With HSE06, we obtain for Ce1 Cl5 Pu1 (space group P2<sub>1</sub>/m) a computed E<sub>g</sub> of 0.78 eV.
With r2SCAN, we obtain for Mg1 Sb4 Si2 Zn1 (space group I-4) a computed E<sub>g</sub> of 0.81 eV.